1. Ca₅Sn [Cmmm]: r2SCAN meta-GGA ε″ (interband, 3 eV) 6.7, ε″ (interband, 5 eV) 3.5